Task: estimate the r2SCAN with spin–orbit coupling result for NiPt₉In₂ [P4/mmm, No. 123].
Answer: magnetic anisotropy constant 0.13 MJ/m³ and magnetic anisotropy energy 0.16 meV per magnetic atom

Task: estimate the r2SCAN result for ScNi₂P₂ [I4/mmm, No. 139].
Answer: colour CIELAB (L*) 75, colour CIELAB (a*) -1, colour CIELAB (b*) 1 and colour CIELAB (C*) 2

Task: estimate the mTASK result for Co₂InB₂ [Cmmm, No. 65].
Answer: density of states within about 0.4 eV of the Fermi level 0.446 states/eV per atom

Q: What does r2SCAN shifted to the HSE06 gap with spin–orbit coupling give for Pb₃SnTe₄ [Pmn2₁, No. 31]?
A: The computed onset above band gap is 0.00 eV, the onset of direct absorption at 10 per μm is 1.09 eV, the direct absorption at 589 nm is 50 per μm and the efficiency of an ideal solar cell 0.5 μm thick by direct absorption is 26.1 %.

Q: What does r2SCAN with spin–orbit coupling give for holes in LuBiO2 [R-3m] (remark: The undoped crystal's own electrons and holes change the coefficient by 10 μV/K or more up to 10²¹ per cm³ at 300 K, up to 10²¹ at 600 K and up to 10²¹ at 900 K, and the second set's often at heavier doping and lower temperature too. Those values, of which some even have their sign reversed, hang on the overlap, and on giving electrons and holes the same relaxation time. r2SCAN can close a real gap. HSE06 gives these bands no gap)?
A: The Seebeck coefficient at 900 K (doping 1e+18 per cm³) is -2 μV/K, the Seebeck coefficient at 900 K (doping 1e+19 per cm³) is -2 μV/K, the Seebeck coefficient at 900 K (doping 1e+20 per cm³) is -2 μV/K and the Seebeck coefficient at 900 K (doping 1e+21 per cm³) is -3 μV/K.

Task: estimate the r2SCAN result for AgBi3O6 [Cmc21].
Answer: permittivity at 633 nm (ε1) 5.2 and permittivity at 633 nm (ε2) 3.7

Task: estimate the r2SCAN+rVV10 result for potassium tetrabromoplatinate(II) [P4/mmm, No. 123].
Answer: mean phonon frequency (K) 107 cm-1, mean phonon frequency (Pt) 111 cm-1 and mean phonon frequency (Br) 114 cm-1

Task: estimate the r2SCAN result for Ni₃Pt [I4/mmm, No. 139].
Answer: rms displacement along one axis at 0 K (Ni) 0.040 Å and rms displacement along one axis at 0 K (Pt) 0.028 Å

Q: What does HSE06 give for B on C's site next to O on C's site in C [Fd-3m]?
A: The binding energy (positive if they attract) (B_C(-1) + O_C(+2) → B_C–O_C(+1)) is 3.79 eV, the binding energy (positive if they attract) (B_C(-1) + O_C(+1) → B_C–O_C(0)) is 2.84 eV, the binding energy (positive if they attract) (B_C(-1) + O_C(0) → B_C–O_C(-1)) is 1.41 eV and the binding energy (positive if they attract) (B_C(-1) + O_C(-1) → B_C–O_C(-2)) is 0.54 eV.

Q: What does r2SCAN give for Sr₂Ag₃Sn₄Ge [P4̄m2, No. 115]?
A: The width of hyperbolic range is 0.00 eV and the mean interband ε2 from 800 to 2500 nm is 30.

Task: estimate the r2SCAN+rVV10 result for CsBi₂CuCl₈ [P1̄, No. 2].
Answer: computed band gap 1.80 eV

Task: estimate the r2SCAN result for rhodium monoboride [Immm, No. 71].
Answer: resistivity at 300 K 35.1 μΩ cm